DFT results

[r2SCAN] ScAgSe2 in R3m, No. 160, +3% uniaxial strain along [0001]: theoretical Eg^dir = 1.532 eV
[r2SCAN] NbSe5 in Cmcm, No. 63: theoretical band gap = 0.0 eV
[r2SCAN+U] Sr2NiMoO6 in Fm-3m: net spin moment = 0.0 Bohr magnetons per atom
[HSE06 with spin–orbit coupling] PbTa2V2O11 in R-3m, No. 166, electrons: maximum PF/τ at room temperature with a Seebeck coefficient of at least 100 μV/K in magnitude = 4.9 ×10¹⁰ W/(m K² s)
[r2SCAN] Cs4RbCuO2Te in P4/mmm, No. 123, +3.38% shear strain between [110] and [001]: lowest zone-center optical phonon frequency (negative if imaginary) = 28.82 cm-1
[HSE06] YSc2ZnN in P4/mmm: elastic constant C33 = 221.6 GPa, elastic constant C44 = 77.32 GPa, isotropic Poisson ratio (VRH) = 0.199, longitudinal acoustic velocity (polycrystalline average) = 6.686 km s⁻¹, aggregate shear-wave velocity VS = 4.099 km s⁻¹, θD from elastic constants = 508.9 K
[HSE06] HfTi5Ga6 in Immm, No. 71: density of electronic states g(E) within roughly 0.4 eV on either side of the Fermi level = 0.474 states/eV per atom
[r2SCAN+rVV10 shifted to the HSE06 gap] Rb2PtI4Cl2 in C2/m, No. 12: long-wavelength refractive index = 2.26, high-frequency relative permittivity = 5.11, real refractive index (589 nm) = 2.74, Δn(λ → ∞) = 0.377, Δn at 589 nm = 0.920, direct optical absorption onset E_onset at 1 μm⁻¹ = 2.03 eV
[r2SCAN+rVV10 shifted to the HSE06 gap] CsNaPdSb2 in Cmcm, No. 63: long-wavelength refractive index = 3.57, high-frequency relative permittivity = 12.7, real refractive index (589 nm) = 2.70, Δn(λ → ∞) = 0.238, Δn at 589 nm = 1.363, direct optical absorption onset E_onset at 1 μm⁻¹ = 1.08 eV
[LMBJ] K2MgGeSe4 in I-42m: theoretical band gap = 2.8 eV
[HSE06] CsLiFeCl4 in P-1, No. 2: magnitude of the largest Fe magnetic moment within atomic spheres = 3.56 μB
[HSE06] K4Ho3BiTe8 in R-3m (remark: 4f levels left out): theoretical band gap with SOC = 1.73 eV
[r2SCAN] Ba4MnTa3O12 in Im-3m, No. 229: average spin moment ms per Mn site including the moments it induces = 3.99 μB
[HSE06] LiAgV2O4F4 in P2/c, No. 13: theoretical band gap = 3.2 eV
[r2SCAN] ordered Ba0.375Sr0.625 in Cmmm, No. 65: G = 4.8 GPa, tensile modulus = 12.4 GPa, transverse contraction ratio = 0.30, D_calc = 2.91 g/cm³, bulk modulus B = 10.5 GPa, universal elastic anisotropy index = 7.4
[r2SCAN+rVV10] RbCaScCl6 in P-31c, No. 163: modulus of the calcium nuclear quadrupole coupling e²Qq/h = 0.744 MHz, highest-frequency Ca NQR line = 0.159 MHz, Vzz(Sc) = -0.27 ×10²¹ V/m², EFG asymmetry parameter η at the Sc site = 0.00, modulus of the scandium nuclear quadrupole coupling e²Qq/h = 1.45 MHz, highest-frequency Sc NQR line = 0.310 MHz